NbC₂H₆SeCl₅ (Cmc2₁, #36) was studied in r2SCAN+rVV10 shifted to the HSE06 gap, where its calculated onset above band gap equals 0.07 eV, its onset of direct absorption at 10 per μm equals 2.77 eV, its direct absorption at 589 nm equals 0.00 per μm and its efficiency of an ideal solar cell 0.5 μm thick by direct absorption equals 8.5 %.